RuCa₂ (Fm3̄m, cubic) by PET-OMAD-S (machine-learned potential) => cell volume (Z = 4) 308.1 Å³
ordered Mg₀.₅Zn₀.₅I₂ (P2/m, monoclinic) by PBE+D3(BJ) => cell volume 194.6 Å³, number of atoms in the cell 6